Computed values

crystal	symmetry	theory	remark	Ag<sub>2</sub>GaBSe<sub>4</sub>–Ag<sub>2</sub>GaBTe<sub>4</sub> mixing energy (I-4 endmembers as reference) [meV atom⁻¹]
monoclinic Ag<sub>2</sub>GaBTe<sub>2</sub>Se<sub>2</sub>	No. 5	hybrid DFT (HSE06)	doubtful: it includes the strain energy of another functional's geometry	11.20